Formula, Symmetry, Theory, Result
Zn4CoTi5, P4/mmm, DFT-r2SCAN, cell volume 150.5 Å³; number of formula units Z 1
Al2Ag3PdZr2, P3m1, MACE-MPA-0 (machine-learned potential), volume of the unit cell 148.9 Å³; number of atoms in the cell 8
CuAsTe3, Cmc21, DFT-r2SCAN, conventional cell volume 566.5 Å³; number of formula units Z 4
SrPbSe2, R-3m, r2SCAN+rVV10, cell volume V (hexagonal axes) 358.3 Å³; number of atoms in the cell 12; volume per atom 29.86 Å³